{"formula": "Mn3(AsO4)2", "sg": "P2_1/c", "case": "(011) facet", "xc": "r2SCAN+U", "surface energy [J/m2]": 0.5}
{"formula": "SbPF6", "sg": "Pm", "xc": "r2SCAN+rVV10", "nearest neighbours (P–F) [Å]": 1.58, "nearest neighbours (Sb–F) [Å]": 1.92}
{"formula": "Mg3Ag4Sn2", "sg": "C2/m", "case": "119Sn Mössbauer spectroscopy", "xc": "DFT (r2SCAN)", "isomer shift against CaSnO3 or SnO2 (Sn) [mm/s]": 1.97, "quadrupole splitting (Sn) [mm/s]": -0.93, "field gradient Vzz (Sn) [×10²¹ V/m²]": 10.9, "field gradient's asymmetry (Sn)": 0.43}
{"formula": "brezinaite (Cr3S4)", "sg": "C2/m", "xc": "DFT (r2SCAN)", "theoretical band gap [eV]": 0.0}
{"formula": "La3Al3Si2", "sg": "Cmcm", "xc": "DFT (r2SCAN)", "colour CIELAB (L*)": 75, "colour CIELAB (a*)": 0.00, "colour CIELAB (b*)": 3, "colour CIELAB (C*)": 3}
{"formula": "CrMn2AlC", "sg": "P4/mmm", "xc": "DFT (r2SCAN)", "interband ε2 (3 eV)": 13, "interband ε2 (5 eV)": 11}
{"formula": "interface between Ni3Si and ZnO(0001)", "xc": "DFT (r2SCAN)", "interface energy [J/m²]": 1.66}
{"formula": "CaLa2Ir", "sg": "R-3m", "xc": "DFT (r2SCAN)", "states at Fermi level with spin-orbit coupling [per eV per atom]": 0.94, "cohesive energy with spin-orbit coupling [eV/atom]": 4.50}
{"formula": "InAuI2", "sg": "C2/m", "xc": "MACE-MPA-0 (machine-learned potential)", "volume [Å³/atom]": 42}
{"formula": "ScZrNi2Al4", "sg": "Amm2", "xc": "DFT (r2SCAN)", "highest phonon energy [meV]": 51}
{"formula": "PbAs2O6", "sg": "P-31m", "case": "N on O's site", "xc": "r2SCAN with HSE06 band edges", "transition level above valence band (+1/0) [eV]": 0.28, "transition level below conduction band (+1/0) [eV]": 3.58, "transition level above valence band (0/-1) [eV]": 1.14, "transition level below conduction band (0/-1) [eV]": 2.72}
{"formula": "delta-AuSn", "sg": "P63/mmc", "case": "dilute Sc solute", "xc": "DFT (r2SCAN)", "remark": "it replaces Sn", "heat of solution at saturation [eV]": 0.95, "change of volume [Å³ per solute atom]": -4.3}
{"formula": "ZnSnSbAs", "sg": "I2_12_12_1", "case": "calculated at 300 K", "xc": "r2SCAN+rVV10", "lattice thermal conductivity within one 100 nm grain (a) [W/(m K)]": 5.2, "lattice thermal conductivity within one 100 nm grain (b) [W/(m K)]": 5.0, "lattice thermal conductivity within one 100 nm grain (c) [W/(m K)]": 4.3}
{"formula": "In3NPAs", "sg": "P3m1", "xc": "DFT (r2SCAN)", "density of states within about 0.2 eV of the Fermi level [states/eV per atom]": 0.099}
{"formula": "Sc6BC", "sg": "P2/m", "case": "+1.6% isotropic strain within the (001) plane", "xc": "PET-MAD-S 1.6 (machine-learned potential)", "volume [Å³/atom]": 21}
{"formula": "Al2Ga2TeSSe4", "sg": "Pm", "xc": "DFT-LDA", "volume [Å³/atom]": 23}
{"formula": "a-InGeTeSe (atomic ratio In:Ge:Te:Se = 13:10:16:61)", "xc": "r2SCAN+rVV10", "remark": "a learned potential made the glass", "density [g/cm³]": 4.92}
{"formula": "La8RuIr2Pd", "sg": "P2/m", "xc": "DFT (r2SCAN)", "field gradient Vzz (Ru) [×10²¹ V/m²]": -7.27, "field gradient's asymmetry (Ru)": 0.36, "quadrupole coupling size (Ru) [MHz]": 80.9, "highest NQR line (Ru) [MHz]": 23.7, "field gradient Vzz (Pd) [×10²¹ V/m²]": 7.77, "field gradient's asymmetry (Pd)": 0.61}
{"formula": "KNaSr2Cl6", "sg": "R3", "case": "+0.75% [11-20] uniaxial strain", "xc": "hybrid DFT (HSE06)", "remark": "doubtful", "hole mass (harmonic mean over directions) [m_e]": 2.281}
{"formula": "ZnSnSbP", "sg": "Cc", "case": "negative charge carriers (e⁻)", "xc": "HSE06 + SOC", "Seebeck coefficient at 300 K (doping 1e+18 per cm³) [μV/K]": -298, "Seebeck coefficient at 300 K (doping 1e+19 per cm³) [μV/K]": -158, "Seebeck coefficient at 300 K (doping 1e+20 per cm³) [μV/K]": -84, "Seebeck coefficient at 300 K (doping 1e+21 per cm³) [μV/K]": -42}
{"formula": "AgHfO(PO4)", "sg": "C2/c", "case": "(100) facet, O-terminated, with O and AgHfOP beneath, from the bulk band edges", "xc": "DFT (r2SCAN)", "surface ionization energy [eV]": 6.5}
{"formula": "Co4CuGa11", "sg": "P2/m", "xc": "DFT (r2SCAN)", "electrons per atom (filled shells, Co 3d)": 8.0, "band centre from the Fermi level (filled shells, Co 3d) [eV]": -2.31, "electrons per atom (filled shells, Cu 3d)": 9.7, "band centre from the Fermi level (filled shells, Cu 3d) [eV]": -3.18, "electrons per atom (filled shells, Ga 4s)": 1.1, "band centre from the Fermi level (filled shells, Ga 4s) [eV]": -6.69}
{"formula": "interface between PtZn and β-Ga2O3(001)", "xc": "r2SCAN with HSE06 band edges", "remark": "this method failed its lab check", "electron barrier [eV]": 1.31, "hole barrier [eV]": 2.88}
{"formula": "In", "sg": "P4_132", "xc": "DFT (r2SCAN)", "absorption of a small sphere in water (400 to 700 nm) [μm²/μm³]": 3.9, "absorption of a small sphere in water (700 to 1350 nm) [μm²/μm³]": 0.95}
{"formula": "Ti6Ga2Se", "sg": "Fm-3m", "xc": "DFT (PBEsol)", "volume [Å³/atom]": 17}
{"formula": "K4Au2IBr", "sg": "P2/m", "xc": "r2SCAN+rVV10", "energy above hull [meV/atom]": 78, "cohesive energy [eV/atom]": 2.76, "density [g/cm³]": 4.21, "formation energy with spin-orbit coupling [eV/atom]": -0.937}
{"formula": "Sr3Ge2B6O16", "sg": "P-1", "case": "calculated at 300 K", "xc": "DFT (r2SCAN)", "lattice thermal conductivity within one 100 nm grain (a) [W/(m K)]": 2.9, "lattice thermal conductivity within one 100 nm grain (b) [W/(m K)]": 1.9, "lattice thermal conductivity within one 100 nm grain (c) [W/(m K)]": 3.1}
{"formula": "LiCuSnO4", "sg": "C2/m", "xc": "DFT (r2SCAN)", "net magnetic moment [μB/atom]": 0.0}
{"formula": "GaVMoO6", "sg": "P4_2nm", "xc": "r2SCAN+U", "electrons per atom (filled shells, Mo 4d)": 3.4, "band centre from the valence band top (filled shells, Mo 4d) [eV]": -4.23, "electrons per atom (filled shells, O 2p)": 4.9, "band centre from the valence band top (filled shells, O 2p) [eV]": -3.42}
{"formula": "PuSn4Te5", "sg": "I4/mmm", "xc": "hybrid DFT (HSE06)", "theoretical band gap [eV]": 0.0}
{"formula": "KCuO", "sg": "I4/mmm", "xc": "DFT (r2SCAN)", "mean electron effective mass [m_e]": 0.69}
{"formula": "TmMoO4F", "sg": "P21/c", "xc": "DFT (r2SCAN)", "electron density of states mass [m_e]": 6.6, "effective density of conduction states at 300 K [per cm³]": 4.2e+20, "distance to the next conduction band [eV]": 0.00, "hole mass [m_e]": 3.2, "hole density of states mass [m_e]": 4.2, "effective density of valence states at 300 K [per cm³]": 2.2e+20}